Ag2Zn2Mo3O12 (P1, #1) was studied in DFT-r2SCAN, where its unit cell volume equals 541.1 Å³ and its number of atoms in the cell equals 38. K4CdP2 (R-3m, #166) was studied in DFT (LDA), where its unit cell volume (hexagonal axes) equals 691.3 Å³ and its number of atoms in the cell equals 21.